Simulation summary

MACE-MPA-0+D3(BJ) (machine-learned potential) run on Hg2SO4 (mercurous sulfate) (space group P2/c, #13) finished: cell volume V = 242.9 Å³, number of atoms in the cell = 14
Stillinger-Weber (force field) run on Cd6S2Te3Se (space group Cm, #8) finished: cell volume V = 711.9 Å³, number of formula units Z = 2, volume per atom = 29.66 Å³
PBEsol run on ZrFeCo (space group Imma, #74) (remark: doubtful: it relaxed to a cell whose proportions differ from the given one's by over 8%) finished: cell volume V = 161.6 Å³, number of atoms in the cell = 12
HSE06 run on Lu2InF7 (space group Cmmm, #65) finished: cell volume V = 335.0 Å³, number of atoms in the cell = 20
r2SCAN run on Gd3Mg3CuIn2 (space group P-62m, #189) finished: cell volume V (9 atoms) = 221.3 Å³
PBEsol run on BiSbO4 (bismuth antimonate) (space group I41/a, #88) finished: cell volume V (Z = 4) = 323.9 Å³, volume per atom = 13.50 Å³
PBEsol run on ScSbTe3 (space group Pnma) finished: cell volume V (Z = 4) = 621.6 Å³
r2SCAN run on La2PbH2 (space group I4/mmm, #139) finished: cell volume V = 209.3 Å³, number of atoms in the cell = 10, volume per atom = 20.93 Å³
SG4 run on Ga4P3Bi (space group P-43m) finished: cell volume V (8 atoms) = 179.4 Å³, volume per atom = 22.43 Å³
r2SCAN run on V3Ga2C2 (space group P63/mmc, #194) finished: cell volume V (Z = 2) = 166.9 Å³
r2SCAN+rVV10 run on RuNiSi4 (space group P4/mmm, #123) finished: cell volume V (6 atoms) = 82.72 Å³, volume per atom = 13.79 Å³
r2SCAN run on Ca2ScS3 (space group P-3m1, #164) finished: cell volume V = 125.5 Å³, number of formula units Z = 1, volume per atom = 20.92 Å³
r2SCAN run on FeRu4Os (space group P-6m2) finished: cell volume V = 80.34 Å³, number of formula units Z = 1, volume per atom = 13.39 Å³
r2SCAN+U run on Fe3B7O14 (space group Cc, #9) finished: cell volume V = 876.5 Å³, number of formula units Z = 4
r2SCAN run on CaRhGe (space group P4/nmm, #129) finished: cell volume V (Z = 2) = 121.1 Å³
r2SCAN+D4 run on hexagonal lanthanum bromide finished: cell volume V (Z = 2) = 250.6 Å³
PBE+D3(BJ) run on Na3PN2O6 (space group Imm2, #44) finished: cell volume V = 342.0 Å³, number of formula units Z = 2
r2SCAN+D3(BJ) run on Ba2TlO3Br (space group P4/nmm, #129) finished: cell volume V = 291.9 Å³, number of atoms in the cell = 14
HSE12 run on CsNaTeBr4Cl2 (space group C2, #5) finished: cell volume V (Z = 2) = 728.3 Å³
LDA run on ordered Na0.5Li0.5TaO3 (space group R3, #146) finished: cell volume V (hexagonal axes) = 345.8 Å³, number of atoms in the cell = 30
LDA run on wakefieldite (yttrium orthovanadate) finished: cell volume V (Z = 4) = 305.8 Å³
r2SCAN run on Sr2MgIn2N4 (space group C2/m, #12) finished: cell volume V = 586.8 Å³, number of formula units Z = 4, volume per atom = 16.30 Å³
r2SCAN run on LiFe7Co16Sn7P (space group F-43m, #216) finished: cell volume V = 1647 Å³, number of formula units Z = 4
PBEsol run on VMoN2 (space group R-3m, #166) finished: cell volume V (hexagonal axes, Z = 3) = 110.2 Å³
r2SCAN run on Sc5Pd4Cu (space group P4/mmm) finished: cell volume V (Z = 1) = 176.9 Å³
MACE-MPA-0+D3(BJ) (machine-learned potential) run on K2CuBiBr6 (space group Fm-3m, #225) finished: cell volume V = 1296 Å³, number of formula units Z = 4
PET-OMat-S (machine-learned potential) run on YLuSi2O7 (space group C2) finished: cell volume V = 285.8 Å³, number of formula units Z = 2
PET-MAD-S 1.6 (machine-learned potential) run on AuLi8 (space group I4/mmm, #139) finished: cell volume V = 323.5 Å³, number of formula units Z = 2
PBE run on In5BP2As4 (space group P1, #1) finished: cell volume V = 319.1 Å³, number of atoms in the cell = 12
WC run on AgBa3N (space group P63/mmc) finished: cell volume V = 317.8 Å³, number of atoms in the cell = 10
PBEsol run on NaAuS (space group P63/mmc, #194) finished: cell volume V = 123.6 Å³, number of atoms in the cell = 6
PBEsol run on Hg3Zn (space group I4/mmm) finished: cell volume V = 167.6 Å³, number of formula units Z = 2